DFT results

MgPd4Sn3 (No. 139); r²SCAN; bandwidth of hyperbolic dispersion 0.00 eV; mean ε2 over 800–2500 nm (interband only, no Drude term) 37
RhPd2Al4 (No. 65); r²SCAN; bandwidth of hyperbolic dispersion 0.00 eV; mean ε2 over 800–2500 nm (interband only, no Drude term) 29
HfCu7Al5 (No. 44); r²SCAN; bandwidth of hyperbolic dispersion 0.00 eV; mean ε2 over 800–2500 nm (interband only, no Drude term) 43
ordered ScIrGa0.5Al1.5 (No. 8); r²SCAN; bandwidth of hyperbolic dispersion 0.00 eV; mean ε2 over 800–2500 nm (interband only, no Drude term) 33
Sb2Se (No. 12); r2SCAN+rVV10; bandwidth of hyperbolic dispersion 0.00 eV; mean ε2 over 800–2500 nm (interband only, no Drude term) 45
Mg3NiPt2In3 (No. 189); r²SCAN; bandwidth of hyperbolic dispersion 0.00 eV; mean ε2 over 800–2500 nm (interband only, no Drude term) 46
Sr2Ir2Al (No. 71); r²SCAN; bandwidth of hyperbolic dispersion 0.00 eV; mean ε2 over 800–2500 nm (interband only, no Drude term) 18
YScIr2 (No. 123); r²SCAN; bandwidth of hyperbolic dispersion 0.00 eV; mean ε2 over 800–2500 nm (interband only, no Drude term) 48
Cu8GaGe2 (No. 71); r²SCAN; bandwidth of hyperbolic dispersion 0.00 eV; mean ε2 over 800–2500 nm (interband only, no Drude term) 45
Y6Mg5Al (No. 65); r²SCAN; bandwidth of hyperbolic dispersion 0.00 eV; mean ε2 over 800–2500 nm (interband only, no Drude term) 21
MgZn2Ga3 (No. 166); r²SCAN; bandwidth of hyperbolic dispersion 0.00 eV; mean ε2 over 800–2500 nm (interband only, no Drude term) 82
Ca2LaIn3 (No. 65); r²SCAN; bandwidth of hyperbolic dispersion 0.00 eV; mean ε2 over 800–2500 nm (interband only, no Drude term) 32